Computed values

Within r2SCAN+U shifted to the HSE06 gap, HfMn3Ba4O12 in R-3m is found to have an E_onset (direct absorption, α = 1/μm) of 4.01 eV, a calculated onset–gap separation (E_onset − E_gap) of 0.13 eV, an E_onset (direct absorption, α = 10/μm) of 4.20 eV, an α at 589 nm (direct transitions only) of 0.00 per μm and a limiting efficiency of a 0.5-micrometre-thick solar cell based on the direct absorption spectrum of 0.0 %. NiCs2P2S6 in P21/c was studied in r2SCAN+rVV10 shifted to the HSE06 gap, where its E_onset (direct absorption, α = 1/μm) equals 3.15 eV, its calculated onset–gap separation (E_onset − E_gap) equals 0.11 eV, its E_onset (direct absorption, α = 10/μm) equals 3.53 eV, its α at 589 nm (direct transitions only) equals 0.00 per μm and its limiting efficiency of a 0.5-micrometre-thick solar cell based on the direct absorption spectrum equals 2.3 %. Within r2SCAN shifted to the HSE06 gap, BaZrF6 in Cmme is found to have an E_onset (direct absorption, α = 1/μm) of 8.90 eV, a calculated onset–gap separation (E_onset − E_gap) of 0.18 eV, an E_onset (direct absorption, α = 10/μm) of 9.17 eV, an α at 589 nm (direct transitions only) of 0.00 per μm and a limiting efficiency of a 0.5-micrometre-thick solar cell based on the direct absorption spectrum of 0.0 %. RbSb2Cl7 in P-1 was studied in r2SCAN+rVV10 shifted to the HSE06 gap, where its E_onset (direct absorption, α = 1/μm) equals 4.34 eV, its calculated onset–gap separation (E_onset − E_gap) equals 0.12 eV, its E_onset (direct absorption, α = 10/μm) equals 4.64 eV, its α at 589 nm (direct transitions only) equals 0.00 per μm and its limiting efficiency of a 0.5-micrometre-thick solar cell based on the direct absorption spectrum equals 0.0 %. Mg3SeO6 in R-3 was studied in r2SCAN shifted to the HSE06 gap, where its E_onset (direct absorption, α = 1/μm) equals 5.10 eV, its calculated onset–gap separation (E_onset − E_gap) equals 0.49 eV, its E_onset (direct absorption, α = 10/μm) equals 5.64 eV, its α at 589 nm (direct transitions only) equals 0.00 per μm and its limiting efficiency of a 0.5-micrometre-thick solar cell based on the direct absorption spectrum equals 0.0 %. Within r2SCAN shifted to the HSE06 gap, Ag2HfF6 in P21/c is found to have an E_onset (direct absorption, α = 1/μm) of 5.22 eV, a calculated onset–gap separation (E_onset − E_gap) of 0.81 eV, an E_onset (direct absorption, α = 10/μm) of 7.44 eV, an α at 589 nm (direct transitions only) of 0.00 per μm and a limiting efficiency of a 0.5-micrometre-thick solar cell based on the direct absorption spectrum of 0.0 %. Within r2SCAN+rVV10 shifted to the HSE06 gap, C2H8AuClN4S2 in C2/c is found to have an E_onset (direct absorption, α = 1/μm) of 3.95 eV, a calculated onset–gap separation (E_onset − E_gap) of 0.00 eV, an E_onset (direct absorption, α = 10/μm) of 3.98 eV, an α at 589 nm (direct transitions only) of 0.00 per μm and a limiting efficiency of a 0.5-micrometre-thick solar cell based on the direct absorption spectrum of 0.0 %. Sn2InNaF8 in P2/m was studied in r2SCAN+rVV10 shifted to the HSE06 gap, where its E_onset (direct absorption, α = 1/μm) equals 4.57 eV, its calculated onset–gap separation (E_onset − E_gap) equals 0.62 eV, its E_onset (direct absorption, α = 10/μm) equals 4.77 eV, its α at 589 nm (direct transitions only) equals 0.00 per μm and its limiting efficiency of a 0.5-micrometre-thick solar cell based on the direct absorption spectrum equals 0.0 %. Within r2SCAN shifted to the HSE06 gap, CaCF in C2/m is found to have an E_onset (direct absorption, α = 1/μm) of 5.31 eV, a calculated onset–gap separation (E_onset − E_gap) of 0.25 eV, an E_onset (direct absorption, α = 10/μm) of 5.53 eV, an α at 589 nm (direct transitions only) of 0.00 per μm and a limiting efficiency of a 0.5-micrometre-thick solar cell based on the direct absorption spectrum of 0.0 %. Within r2SCAN shifted to the HSE06 gap, ScCuF5 in C2/c is found to have an E_onset (direct absorption, α = 1/μm) of 5.22 eV, a calculated onset–gap separation (E_onset − E_gap) of 0.06 eV, an E_onset (direct absorption, α = 10/μm) of 6.22 eV, an α at 589 nm (direct transitions only) of 0.00 per μm and a limiting efficiency of a 0.5-micrometre-thick solar cell based on the direct absorption spectrum of 0.0 %. Within r2SCAN shifted to the HSE06 gap, Cs2PbSe2O6 in R-3m is found to have an E_onset (direct absorption, α = 1/μm) of 4.80 eV, a calculated onset–gap separation (E_onset − E_gap) of 0.51 eV, an E_onset (direct absorption, α = 10/μm) of 5.21 eV, an α at 589 nm (direct transitions only) of 0.00 per μm and a limiting efficiency of a 0.5-micrometre-thick solar cell based on the direct absorption spectrum of 0.0 %. Within r2SCAN+rVV10 shifted to the HSE06 gap, Cs5NbS4Br2 in Amm2 is found to have an E_onset (direct absorption, α = 1/μm) of 3.70 eV, a calculated onset–gap separation (E_onset − E_gap) of 0.08 eV, an E_onset (direct absorption, α = 10/μm) of 3.77 eV, an α at 589 nm (direct transitions only) of 0.00 per μm and a limiting efficiency of a 0.5-micrometre-thick solar cell based on the direct absorption spectrum of 0.6 %. Within r2SCAN shifted to the HSE06 gap, LiLaW2O8 in P-1 is found to have an E_onset (direct absorption, α = 1/μm) of 5.16 eV, a calculated onset–gap separation (E_onset − E_gap) of 0.10 eV, an E_onset (direct absorption, α = 10/μm) of 5.50 eV, an α at 589 nm (direct transitions only) of 0.00 per μm and a limiting efficiency of a 0.5-micrometre-thick solar cell based on the direct absorption spectrum of 0.0 %. Within r2SCAN+rVV10 shifted to the HSE06 gap, InRbICl in R3m is found to have an E_onset (direct absorption, α = 1/μm) of 3.47 eV, a calculated onset–gap separation (E_onset − E_gap) of 0.11 eV, an E_onset (direct absorption, α = 10/μm) of 4.03 eV, an α at 589 nm (direct transitions only) of 0.00 per μm and a limiting efficiency of a 0.5-micrometre-thick solar cell based on the direct absorption spectrum of 1.3 %. Sr3As2O8 in P21/c was studied in r2SCAN shifted to the HSE06 gap, where its E_onset (direct absorption, α = 1/μm) equals 6.23 eV, its calculated onset–gap separation (E_onset − E_gap) equals 0.49 eV, its E_onset (direct absorption, α = 10/μm) equals 6.84 eV, its α at 589 nm (direct transitions only) equals 0.00 per μm and its limiting efficiency of a 0.5-micrometre-thick solar cell based on the direct absorption spectrum equals 0.0 %. Within r2SCAN shifted to the HSE06 gap + spin-orbit coupling, BiCO3F in P-62m is found to have an E_onset (direct absorption, α = 1/μm) of 4.32 eV, a calculated onset–gap separation (E_onset − E_gap) of 0.24 eV, an E_onset (direct absorption, α = 10/μm) of 4.64 eV, an α at 589 nm (direct transitions only) of 0.00 per μm and a limiting efficiency of a 0.5-micrometre-thick solar cell based on the direct absorption spectrum of 0.0 %. Within r2SCAN+U shifted to the HSE06 gap, LiCaCeCl6 in P-31c is found to have an E_onset (direct absorption, α = 1/μm) of 6.22 eV, a calculated onset–gap separation (E_onset − E_gap) of 1.40 eV, an E_onset (direct absorption, α = 10/μm) of 7.71 eV, an α at 589 nm (direct transitions only) of 0.00 per μm and a limiting efficiency of a 0.5-micrometre-thick solar cell based on the direct absorption spectrum of 0.0 %. Within r2SCAN shifted to the HSE06 gap, BeNaAsO4 in I-4 is found to have an E_onset (direct absorption, α = 1/μm) of 6.83 eV, a calculated onset–gap separation (E_onset − E_gap) of 0.35 eV, an E_onset (direct absorption, α = 10/μm) of 7.31 eV, an α at 589 nm (direct transitions only) of 0.00 per μm and a limiting efficiency of a 0.5-micrometre-thick solar cell based on the direct absorption spectrum of 0.0 %. C10H16O3 in P21 was studied in r2SCAN+rVV10 shifted to the HSE06 gap, where its E_onset (direct absorption, α = 1/μm) equals 6.45 eV, its calculated onset–gap separation (E_onset − E_gap) equals 0.66 eV, its E_onset (direct absorption, α = 10/μm) equals 7.72 eV, its α at 589 nm (direct transitions only) equals 0.00 per μm and its limiting efficiency of a 0.5-micrometre-thick solar cell based on the direct absorption spectrum equals 0.0 %. Li4HI5 in Cm was studied in r2SCAN shifted to the HSE06 gap + spin-orbit coupling, where its E_onset (direct absorption, α = 1/μm) equals 3.86 eV, its calculated onset–gap separation (E_onset − E_gap) equals 0.16 eV, its E_onset (direct absorption, α = 10/μm) equals 4.21 eV, its α at 589 nm (direct transitions only) equals 0.00 per μm and its limiting efficiency of a 0.5-micrometre-thick solar cell based on the direct absorption spectrum equals 0.2 %.